Compound & Space group & Case & Theory & Result & measured \\
\hline
AgMgPdSn & F-43m & on the lattice of LiMgPdSn & DFT-LDA & softest optical mode frequency at q = 0 (negative if unstable) 104.5 cm⁻¹ & - \\
tetragonal Ag2InGa & P4/mmm, tetragonal & - & DFT (PBEsol) & softest optical mode frequency at q = 0 (negative if unstable) 61.30 cm⁻¹ & - \\
hexagonal W3MoO8 & P-6m2, hexagonal & - & rVV10 & softest optical mode frequency at q = 0 (negative if unstable) 16.29 cm⁻¹ & - \\
zinc-blende AlP & F-43m, cubic & +1% strain applied along the [001] axis & DFT (PBEsol) & softest optical mode frequency at q = 0 (negative if unstable) 431.6 cm⁻¹; mean phonon thermal conductivity κ_ph at a temperature of 300 K 84.77 W/mK; basal-plane (⊥ c) lattice thermal conductivity at T = 300 K 84.82 W/mK; c-axis phonon thermal conductivity κ_ph at T = 300 K 84.66 W/mK; average lattice thermal conductivity of the isotopically pure crystal at 300 K 84.77 W/mK & unstrained AlP (zincblende, F-43m): thermal conductivity = 0.9 W/(cm K), thermal conductivity = 90 W/(m K) (298 K) \\
tetragonal Al2AsSb & P-4m2, tetragonal & biaxial ε_∥ = -2%, (001) plane & PET-OMat-S (machine-learned potential) & softest optical mode frequency at q = 0 (negative if unstable) 74.71 cm⁻¹ & - \\
trigonal AlBPSb & P3m1, trigonal & - & DFT-LDA & softest optical mode frequency at q = 0 (negative if unstable) 87.47 cm⁻¹ & - \\
cubic IrAl3 & Pm-3m, cubic & - & PET-MAD-S 1.6 (machine-learned potential) & softest optical mode frequency at q = 0 (negative if unstable) 131.1 cm⁻¹ & - \\
trigonal Lu2InN3 & P-3m1, trigonal & - & DFT (PBEsol) & softest optical mode frequency at q = 0 (negative if unstable) 84.42 cm⁻¹; relative permittivity ε_r (electronic contribution, averaged over directions) 9.426; mean phonon thermal conductivity κ_ph at a temperature of 300 K 14.30 W/mK; basal-plane (⊥ c) lattice thermal conductivity at T = 300 K 15.81 W/mK; c-axis phonon thermal conductivity κ_ph at T = 300 K 11.29 W/mK; average lattice thermal conductivity of the isotopically pure crystal at 300 K 14.32 W/mK & - \\